DFT results

1. silver lithium copper telluride AgLiCu2Te2 (P-3m1): PET-OMAD-S (machine-learned potential) unit cell volume 112.5 Å³, number of atoms in the cell 6
2. cadmium gallium aluminum sulfide CdGaAlS4 (I-4): r2SCANh unit cell volume (14 atoms) 317.7 Å³